Calculated properties

Al₂HgSiAs₄ (I-42m); G₀W₀@r2SCAN (with r2SCAN's spin-orbit coupling added); smallest direct bandgap in single-shot GW (G₀W₀) with spin–orbit effects 1.94 eV; calculated offset of the smallest direct gap above the band gap in G0W0 with SOC 0.00 eV
MgBe2Te3 (Cc); G₀W₀@r2SCAN (with r2SCAN's spin-orbit coupling added); smallest direct bandgap in single-shot GW (G₀W₀) with spin–orbit effects 3.67 eV; calculated offset of the smallest direct gap above the band gap in G0W0 with SOC 0.55 eV
Lu2Te3 (Fddd); G₀W₀@r2SCAN (with r2SCAN's spin-orbit coupling added); smallest direct bandgap in single-shot GW (G₀W₀) with spin–orbit effects 1.40 eV; calculated offset of the smallest direct gap above the band gap in G0W0 with SOC 0.00 eV
Y₄C₃ (I-43d); G₀W₀@r2SCAN (with r2SCAN's spin-orbit coupling added); smallest direct bandgap in single-shot GW (G₀W₀) with spin–orbit effects 1.06 eV; calculated offset of the smallest direct gap above the band gap in G0W0 with SOC 0.00 eV
SrLiSb (Pnma); G₀W₀@r2SCAN (with r2SCAN's spin-orbit coupling added); smallest direct bandgap in single-shot GW (G₀W₀) with spin–orbit effects 1.51 eV; calculated offset of the smallest direct gap above the band gap in G0W0 with SOC 0.00 eV
ReLa₂O₅ (I4/m); G₀W₀@r2SCAN (with r2SCAN's spin-orbit coupling added); smallest direct bandgap in single-shot GW (G₀W₀) with spin–orbit effects 2.30 eV; calculated offset of the smallest direct gap above the band gap in G0W0 with SOC 0.00 eV
Mg₃Se₂S (P-3m1); G₀W₀@r2SCAN (with r2SCAN's spin-orbit coupling added); smallest direct bandgap in single-shot GW (G₀W₀) with spin–orbit effects 4.40 eV; calculated offset of the smallest direct gap above the band gap in G0W0 with SOC 0.77 eV
CsK2LuNb2O8 (P-3); G₀W₀@r2SCAN (with r2SCAN's spin-orbit coupling added); smallest direct bandgap in single-shot GW (G₀W₀) with spin–orbit effects 6.88 eV; calculated offset of the smallest direct gap above the band gap in G0W0 with SOC 0.04 eV